Simulation summary

1. triclinic ZnIn2TeSe3 (space group P1, #1): r2SCAN with spin–orbit coupling S_undoped(600 K) with DOS scattering -962 μV K⁻¹, S_undoped(900 K) with DOS scattering -656 μV K⁻¹
2. triclinic ordered GeSe0.875S0.125 (space group P-1, #2): HSE06 with spin–orbit coupling S_undoped(900 K) with DOS scattering -402 μV K⁻¹
3. hexagonal CaPdTe (space group P63/mmc, #194): r2SCAN with spin–orbit coupling (remark: The undoped crystal's own electrons and holes change the coefficient by 10 μV/K or more up to 10¹⁸ per cm³ at 300 K, up to 10¹⁹ at 600 K and up to 10²⁰ at 900 K, and the second set's often at heavier doping and lower temperature too. Those values hang on the gap, and on giving electrons and holes the same relaxation time. r2SCAN usually makes a gap too narrow. HSE06 gives these bands a gap of 0.14 eV) S_undoped(300 K) with DOS scattering -45 μV K⁻¹, S_undoped(600 K) with DOS scattering -3 μV K⁻¹, S_undoped(900 K) with DOS scattering 42 μV K⁻¹
4. monoclinic BaAgAuGeSe4 (space group C2, #5): r2SCAN with spin–orbit coupling (remark: The undoped crystal's own electrons and holes change the coefficient by 10 μV/K or more up to 10¹⁸ per cm³ at 600 K and up to 10¹⁹ at 900 K, and the second set's often at heavier doping and lower temperature too. Those values hang on the gap, and on giving electrons and holes the same relaxation time. r2SCAN usually makes a gap too narrow. HSE06 gives these bands a gap of 0.81 eV) S_undoped(300 K) with DOS scattering 204 μV K⁻¹, S_undoped(600 K) with DOS scattering 122 μV K⁻¹, S_undoped(900 K) with DOS scattering 114 μV K⁻¹
5. tetragonal CaCu2Ge2 (space group I4/mmm, #139): r2SCAN with spin–orbit coupling (remark: The undoped crystal's own electrons and holes change the coefficient by 10 μV/K or more up to 10²¹ per cm³ at 300 K, up to 10²¹ at 600 K and up to 10²¹ at 900 K, and the second set's often at heavier doping and lower temperature too. Those values hang on the overlap, and on giving electrons and holes the same relaxation time. r2SCAN can close a real gap) S_undoped(300 K) with DOS scattering -2 μV K⁻¹, S_undoped(600 K) with DOS scattering -3 μV K⁻¹, S_undoped(900 K) with DOS scattering -6 μV K⁻¹
6. anti-K2NiF4-type Ba4Sb2O: r2SCAN with spin–orbit coupling (remark: The undoped crystal's own electrons and holes change the coefficient by 10 μV/K or more up to 10¹⁸ per cm³ at 900 K, and the second set's often at heavier doping and lower temperature too. Those values hang on the gap, and on giving electrons and holes the same relaxation time. r2SCAN usually makes a gap too narrow. HSE06 gives these bands a gap of 0.95 eV) S_undoped(600 K) with DOS scattering -394 μV K⁻¹, S_undoped(900 K) with DOS scattering -313 μV K⁻¹
7. BaSr2Bi2 (space group P-3m1): r2SCAN with spin–orbit coupling (remark: The undoped crystal's own electrons and holes change the coefficient by 10 μV/K or more up to 10¹⁸ per cm³ at 900 K, and the second set's often at heavier doping and lower temperature too. Those values hang on the gap, and on giving electrons and holes the same relaxation time. r2SCAN usually makes a gap too narrow. HSE06 gives these bands a gap of 1.01 eV) S_undoped(900 K) with DOS scattering -197 μV K⁻¹
8. monoclinic Sr2SnTe2S2 (space group P21/m, #11): r2SCAN with spin–orbit coupling (remark: The undoped crystal's own electrons and holes change the coefficient by 10 μV/K or more up to 10¹⁸ per cm³ at 600 K and up to 10¹⁹ at 900 K, and the second set's often at heavier doping and lower temperature too. Those values, of which some even have their sign reversed, hang on the gap, and on giving electrons and holes the same relaxation time. r2SCAN usually makes a gap too narrow. HSE06 gives these bands a gap of 0.87 eV) S_undoped(300 K) with DOS scattering -196 μV K⁻¹, S_undoped(600 K) with DOS scattering -186 μV K⁻¹, S_undoped(900 K) with DOS scattering -176 μV K⁻¹
9. tetragonal Ba3Sc2S6 (space group I4/mmm, #139): r2SCAN with spin–orbit coupling S_undoped(900 K) with DOS scattering 176 μV K⁻¹
10. 2H-silicon: r2SCAN with spin–orbit coupling (remark: The undoped crystal's own electrons and holes change the coefficient by 10 μV/K or more up to 10¹⁸ per cm³ at 600 K and up to 10¹⁹ at 900 K, and the second set's often at heavier doping and lower temperature too. Those values, of which some even have their sign reversed, hang on the gap, and on giving electrons and holes the same relaxation time. r2SCAN usually makes a gap too narrow. HSE06 gives these bands a gap of 0.95 eV) S_undoped(300 K) with DOS scattering 311 μV K⁻¹, S_undoped(600 K) with DOS scattering 130 μV K⁻¹, S_undoped(900 K) with DOS scattering 104 μV K⁻¹
11. trigonal RhSeF (space group P3m1, #156): r2SCAN with spin–orbit coupling (remark: The undoped crystal's own electrons and holes change the coefficient by 10 μV/K or more up to 10¹⁸ per cm³ at 900 K, and the second set's often at heavier doping and lower temperature too. Those values hang on the gap, and on giving electrons and holes the same relaxation time. r2SCAN usually makes a gap too narrow. HSE06 gives these bands a gap of 1.67 eV) S_undoped(600 K) with DOS scattering 304 μV K⁻¹, S_undoped(900 K) with DOS scattering 218 μV K⁻¹
12. rock-salt scandium mononitride (space group Fm-3m, #225): r2SCAN with spin–orbit coupling (remark: The undoped crystal's own electrons and holes change the coefficient by 10 μV/K or more up to 10¹⁹ per cm³ at 600 K and up to 10²⁰ at 900 K, and the second set's often at heavier doping and lower temperature too. Those values, of which some even have their sign reversed, hang on the gap, and on giving electrons and holes the same relaxation time. r2SCAN usually makes a gap too narrow. HSE06 gives these bands a gap of 0.91 eV) S_undoped(300 K) with DOS scattering -277 μV K⁻¹, S_undoped(600 K) with DOS scattering -172 μV K⁻¹, S_undoped(900 K) with DOS scattering -133 μV K⁻¹